DFT results

S2SeZn3 (Cmc2_1)
functional: r²SCAN
volume: 20.6 Å³ per atom

Fe6Si (R-3m)
functional: r²SCAN
states at the Fermi level: 0.64 per eV per atom

Cu2CdGeTeS3 (Cm)
functional: HSE
calculated band gap: 1.25 eV

Hg3Rb2Te4 (Pbcn)
functional: HSE
calculated band gap: 1.87 eV